Within DFT (r2SCAN), Sr2ZnS3 [Pnma] (at 300 K) is found to have a κ_L,a of 1.6 W/m·K, a lattice thermal conductivity along the b axis of 3.0 W/m·K and a LTC along the c-axis of 1.5 W/m·K.
AlCdAgTe3 [Cm] (at 300 K) was studied in r2SCAN+rVV10, where its κ_L,a equals 1.5 W/m·K, its lattice thermal conductivity along the b axis equals 2.2 W/m·K and its LTC along the c-axis equals 1.5 W/m·K.